Calculations on scheelite-type HfSiO4 (I41/a) with DFT-PBE yield a volume of the conventional unit cell (Z = 4) of 235.9 Å³. With r2SCAN+rVV10, we obtain for La4Ni3Sb8 (I-42m) a volume of the conventional unit cell of 770.7 Å³ and a number of formula units Z of 2. With MACE-MPA-0 (machine-learned potential), we obtain for Ga4PN2Sb (No. 82) a volume of the conventional unit cell (Z = 2) of 281.1 Å³. With SCAN+rVV10, we obtain for intermetallic SrCaPt2Cd (No. 44) a volume of the conventional unit cell of 229.6 Å³, a number of formula units Z of 2 and a volume per atom of 22.96 Å³. Calculations on intermetallic Ti3Al8 (No. 12) with DFT-PBE yield a volume of the conventional unit cell (22 atoms) of 353.7 Å³. Calculations on PbLi2GeS3Se (No. 8) with DFT (LDA) yield a volume of the conventional unit cell (Z = 2) of 328.3 Å³ and a volume per atom of 20.52 Å³. With DFT-HSE06, we obtain for MgCd2Hg2Se5 (magnesium cadmium mercury selenide) (No. 20) a volume of the conventional unit cell of 1145 Å³, a number of formula units Z of 4 and a volume per atom of 28.63 Å³. Calculations on intermetallic YAgSn (No. 186) with DFT-r2SCAN yield a volume of the conventional unit cell (6 atoms) of 142.8 Å³. Calculations on Fe2F5 (iron fluoride) (No. 2) with r2SCAN+U yield a volume of the conventional unit cell (Z = 2) of 205.4 Å³ and a volume per atom of 14.67 Å³. Calculations on KLi2VCl6 (potassium lithium vanadium chloride) (No. 148) with r2SCAN+U+rVV10 yield a volume of the conventional unit cell (hexagonal axes) of 731.7 Å³ and a number of formula units Z of 3. Calculations on intermetallic LiPd (No. 187) with DFT-PBE yield a volume of the conventional unit cell of 28.37 Å³ and a number of atoms in the cell of 2. With SevenNet-l3i5 (machine-learned potential), we obtain for HfSnO4 (hafnium tin oxide) (No. 13) a volume of the conventional unit cell of 170.4 Å³ and a number of atoms in the cell of 12.